Calculated properties

I4/mmm NbPd3(112) on R-3 La4Ti3O12(0001) / r²SCAN+rVV10 / shortest distance across: 1.97 Å / interface dipole: 2.86 eV
TiSb2(110) on a NdOCl(001) substrate / r²SCAN+rVV10 / shortest distance across: 2.51 Å / interface dipole: 0.84 eV
Lu(0001) on a BaHfN2(001) substrate / r²SCAN+rVV10 / shortest distance across: 2.22 Å / interface dipole: 3.29 eV
WO3(001) on a SrTiN2(001) substrate / r²SCAN+rVV10 / shortest distance across: 2.46 Å